DFT results

1. tetragonal K5HBr4 (#139): r²SCAN+rVV10 hull distance 27 meV/atom, cohesive energy per atom 2.91 eV per atom, ρ 2.57 g/cc
2. tetragonal ZnSiSb2 (#122): r²SCAN+rVV10 hull distance 40 meV/atom, cohesive energy per atom 3.02 eV per atom, ρ 5.16 g/cc, formation energy per atom including spin-orbit coupling 0.000 eV per atom
3. C3H7NO2 (Pna21): r²SCAN+rVV10 hull distance 75 meV/atom, cohesive energy per atom 4.38 eV per atom, ρ 1.48 g/cc
4. orthorhombic CsZnAlF6 (#74): r2SCAN meta-GGA hull distance 0.0 meV/atom, cohesive energy per atom 4.56 eV per atom, ρ 4.34 g/cc
5. trigonal Li2UAt6 (#162): r²SCAN+rVV10 hull distance 0.0 meV/atom, ρ 7.17 g/cc, formation energy per atom including spin-orbit coupling -0.867 eV per atom
6. triclinic C10H15CaNO9P2 (#2): r²SCAN+rVV10 hull distance 156 meV/atom, cohesive energy per atom 4.87 eV per atom, ρ 1.78 g/cc
7. monoclinic Ba6SnN2 (#15): r²SCAN+rVV10 hull distance 72 meV/atom, cohesive energy per atom 3.57 eV per atom, ρ 4.86 g/cc, formation energy per atom including spin-orbit coupling -0.633 eV per atom
8. rhombohedral Rb3NpPu3S8 (#166): r²SCAN+rVV10 hull distance 0.0 meV/atom, cohesive energy per atom 4.81 eV per atom, ρ 5.48 g/cc, formation energy per atom including spin-orbit coupling -1.911 eV per atom
9. monoclinic Ba6SbP2Cl3 (#12): r²SCAN+rVV10 hull distance 37 meV/atom, cohesive energy per atom 4.23 eV per atom, ρ 4.24 g/cc, formation energy per atom including spin-orbit coupling -1.962 eV per atom
10. triclinic C14H10BrF3O4 (#2): r²SCAN+rVV10 hull distance 256 meV/atom, cohesive energy per atom 5.06 eV per atom, ρ 1.91 g/cc
11. rhombohedral AgTaF6 (#148): r2SCAN meta-GGA hull distance 6 meV/atom, cohesive energy per atom 4.97 eV per atom, ρ 5.16 g/cc, formation energy per atom including spin-orbit coupling -2.957 eV per atom
12. monoclinic TlAg2CdCl8 (#10): r²SCAN+rVV10 hull distance 21 meV/atom, cohesive energy per atom 2.63 eV per atom, ρ 4.53 g/cc, formation energy per atom including spin-orbit coupling -0.907 eV per atom